| formula | symmetry | method | remark | result |
|---|---|---|---|---|
| Al3CoNb2 | Pmna, orthorhombic | DFT (r2SCAN) | - | density ρ 6.08 g cm⁻³; decomposition energy ΔEd (compound minus competing phases) -26 meV atom⁻¹; energy of cohesion 5.21 eV atom⁻¹; density of states at the Fermi level 0.46 per eV per atom |
| La2OTe2 | Pnma, orthorhombic | DFT (r2SCAN) | - | density ρ 6.05 g cm⁻³; decomposition energy ΔEd (compound minus competing phases) 65 meV atom⁻¹; energy of cohesion 5.58 eV atom⁻¹ |
| ZnRu3Hf4 | P4/mmm, tetragonal | DFT (r2SCAN) | - | density ρ 13.17 g cm⁻³; average nearest-neighbour interatomic distance 2.798 Å; unit cell dimension a 3.235 Å; lattice parameter c 13.04 Å; ⟨dNN⟩ (Ru site, 8-fold coordination) 2.799 Å |
| amorphous Si50Ti19Y17La14 oxide | - | r2SCAN+rVV10 | a learned potential made the glass | density ρ 3.808 g cm⁻³; E 82.0 GPa; average cation CN 5.15; mean bond length 2.021 Å; energy of formation -3.30 eV atom⁻¹ |